Computed values

At the r²SCAN level, iridium-193 Mössbauer spectra of ZrIr3Si2 in C2/m, #12 shows a mean isomer shift δ with respect to metallic iridium of -0.01 mm/s.
According to r2SCAN+rVV10, Rb4MgCr3Cl12 in Im-3, #204 has a net spin moment of 0.60 μB/atom.
At the r2SCAN+U level, CuSe3O9 in Cc, #9 shows an onset of opposite-spin states below the top of the valence band of 0.02 eV and a width of the fully spin-polarized energy window above the CBM of 0.95 eV.
At the HSE12s level, Sr2LuInTe4 in P2/m, #10 shows a calculated min. direct gap of 0.909 eV and a median ħω of optical transitions of 4.496 eV.
At the r²SCAN level, Y2AlSi in Pmc21, #26 shows a distance between the nearest aluminum and silicon atoms of 2.53 Å, a distance between the nearest yttrium and silicon atoms of 3.03 Å and a distance between the nearest yttrium and aluminum atoms of 3.05 Å.
At the LDA level, Cs2SrCdCl6 in Fm-3m, #225 (+1.6% (110) biaxial strain) shows an average high-frequency dielectric constant of 2.955 and a long-wavelength index of refraction (isotropic average) of 1.719.
According to r2SCAN+rVV10, Y2Ru in I4/mmm, #139 has a mean atoms-in-molecules (AIM) basin volume for Y of 21.2 Å³ and a mean atoms-in-molecules (AIM) basin volume for Ru of 32.4 Å³.
According to r²SCAN, Ga4S4TeSe in Imm2, #44 has an isotropic average of the lattice thermal conductivity tensor at 300 K of 4.273 W/m-K and a direction-averaged lattice contribution to the thermal conductivity at 300 K with every element isotopically pure of 4.340 W/m-K.